Simulation summary

Crystal, Symmetry, Functional, Remark, Result
OSSrZn, "Cmc21, No. 36", r²SCAN, signs depend on the cell's orientation, piezo constant e15 -0.31 C/m2; piezo constant e24 -0.38 C/m2; piezo constant e31 -0.20 C/m2; piezo constant e32 -0.35 C/m2; piezo constant e33 0.04 C/m2
CaCuP2O7, P21/c, r²SCAN, -, distance to the convex hull 0.0 meV atom⁻¹; cohesive energy (E_coh) 5.39 eV atom⁻¹; crystal density 3.56 g cm⁻³
AgBaIn2Sn, "I4mm, No. 107", r²SCAN, -, "ħω_p (intraband, unscreened) 3.69 eV; minimum unscreened plasma energy over polarizations 1.72 eV; energy of the lowest plasmon mode 10.80 eV; plasmonic figure of merit −ε′/ε″ at 633 nm 0.18; solar-weighted absorptance of an optically thick sample 41 %; daylight transmittance of a 10 nm film 19 %"
RuAl2(101)/BaCu4S3(010) heterojunction, -, r²SCAN+rVV10 with HSE06 band edges, -, VBO (RuAl2 − BaCu4S3) 0.55 eV; CBO (RuAl2 − BaCu4S3) 0.27 eV